DFT results

r²SCAN gives LaAgAl [#44] an occupation n_5d per La atom of 2.2, a centroid of the occupied La 5d PDOS (E_F = 0) of -2.09 eV, an occupation n_4f per La atom of 0.2, a centroid of the occupied La 4f PDOS (E_F = 0) of -1.48 eV, an occupation n_4d per Ag atom of 9.7 and a centroid of the occupied Ag 4d PDOS (E_F = 0) of -5.24 eV.

r²SCAN+U+rVV10 gives MnZrBr₆ [#163] an energy above the convex hull of 0.0 meV per atom and a density of 4.33 g/cm³.

GGA-PBEsol predicts that HgZnSSe [#160] ((0001) in-plane biaxial strain of -1.5%) has a lowest optical-branch frequency at the BZ center (negative for an imaginary mode) of 20.76 cm⁻¹.

PBEsol with spin–orbit coupling predicts that Hf₂TiN [#71] has a critical temperature for superconductivity with Coulomb parameter μ* = 0.10 of 0.27 K and a critical temperature for superconductivity with Coulomb parameter μ* = 0.16 of 0.00 K.

r²SCAN predicts that ScGa₂AlO₆ [#15] (absolute temperature 300 K) has a lattice thermal conductivity κ_L of 13 W/(m K), an isotopically pure lattice thermal conductivity of 13 W/(m K), a κ_L at 100 nm grain size of 6.6 W/(m K), a lattice component of thermal diffusivity of 4.6 mm²/s, an isochoric heat capacity per unit volume of 2.77 MJ/(m³ K) and a heat-capacity-weighted phonon–phonon linewidth in per cent of frequency of 1.2.

r²SCAN+rVV10 gives Na₃CrV₂Te₆ [#12] a maximum ρλ over the transport axes of 361 ×10⁻¹⁶ Ω m² and a transport spin polarization P_t of -8 %.

r²SCAN+rVV10 gives RbLiBa₂I₆ [#146] an occupation n_4p per Rb atom of 6.0, an occupied Rb 4p band centre relative to the VBM of -9.44 eV, an occupation n_5p per Ba atom of 6.0, an occupied Ba 5p band centre relative to the VBM of -12.02 eV, an occupation n_5p per I atom of 5.7 and an occupied I 5p band centre relative to the VBM of -0.77 eV.

r²SCAN with HSE06 band edges predicts that interstitial Mg in dolomite CaMg(CO3)2 [R-3] (remark: further charges may be stable) has a (2+/+) CTL above the VBM of 3.55 eV, a (2+/+) CTL below the CBM of 3.67 eV, a (+/0) CTL above the VBM of 4.66 eV and a (+/0) CTL below the CBM of 2.55 eV.

r²SCAN+U shifted to the HSE06 gap gives Ba₇CuFe₆F₃₄ [#12] a direct optical absorption onset E_onset at 1 μm⁻¹ of 6.00 eV, a calculated blueshift of the absorption onset from the bandgap of 1.48 eV, a direct optical absorption onset E_onset at 10 μm⁻¹ of 7.71 eV, an α at 589 nm (direct transitions only) of 0.00 per μm and a maximum theoretical PV efficiency for a 0.5-micrometer-thick absorber (direct absorption only) of 0.0 %.

r²SCAN gives Eu(SCN)2 [C2/c] a c-axis hole effective mass of 36 m_0.

HSE predicts that Zn 2p3/2 core electrons in Zn₂Ge₃O₈ [#212] has a VBM-referenced binding energy (BE) of 1016.06 eV.

r²SCAN gives La3Cu3Al8 [Immm] an occupation n_3p per Al atom of 2.2 and a centroid of the occupied Al 3p PDOS (E_F = 0) of -2.89 eV.

r²SCAN gives Na₂ScAsSe₂S₂ [#10] a volume of 22 Å3/atom.

HSE predicts that oxygen in an interstitial position neighboring arsenic replacing silicon (Oᵢ–As_Si) in 4H-SiC [#186] has a binding energy (energy released on pairing) for Fermi energy at the valence band edge of -0.30 eV, a binding energy (energy released on pairing) for Fermi energy at mid-gap of 0.07 eV, a binding energy (energy released on pairing) for Fermi energy at the conduction band edge of 0.72 eV and a binding energy (energy released on pairing) for neutral pair from neutral constituents of 0.21 eV.

GGA-PBEsol predicts that Ta3NbN4 [Imm2] has a volume of 11 Å3/atom.

r²SCAN+D3(BJ) gives C4H5N3O5 [P-1] (-1.2% biaxial strain in the (001) plane) a longest N–neighbour distance in the first coordination sphere of 1.353 angstrom.

MACE-MPA-0 (machine-learned potential) predicts that Pd8AgGe2 [C2/m] has an incompressibility of 131 GPa.

r²SCAN predicts that LaIr₂Ge₄ [#62] has a ⟨q_Bader⟩(La) of 1.49 e, a ⟨q_Bader⟩(Ir) of -1.11 e and a ⟨q_Bader⟩(Ge) of 0.18 e.

MS2 gives La₂PtPdP₂ [#187] an electronic density of states near the Fermi level (within about 0.2 eV) of 0.340 states/eV per atom.

SG4 predicts that Ag₂CdGeSeTe₃ [#8] (+2% axial strain along [100] at fixed cross-section) has a strain energy of 2.260 meV per atom and a tension-positive uniaxial stress of 1.257 GPa.

r²SCAN predicts that V₄Mn₃Ni [#47] has a L* value of 75, an a* of 2, a b* value of -1 and a CIELAB chroma C* of 2.

PET-OMat-S (machine-learned potential) predicts that BaSrPdAg [Amm2] (+2% biaxial strain in the (001) plane, other dimensions held) has a lowest optical-branch frequency at the BZ center (negative for an imaginary mode) of 56.97 cm⁻¹.

r²SCAN gives the O 1s core level of MnSeO4 [Cmcm] (reference: IrO2, in space group 136) a VBM-referenced binding energy (BE) of 530.73 eV, a core-level shift (CLS) of 0.73 eV, an initial-state CLS of -1.21 eV and a final-state contribution to the CLS of 1.94 eV.

GW (G0W0 from r²SCAN) predicts that Ta₂O₅ [#12] has a calculated electronic band gap of 3.6 eV. As measured, Ta2O5 (phase not stated) has a band gap of 3.85 eV (crystalline).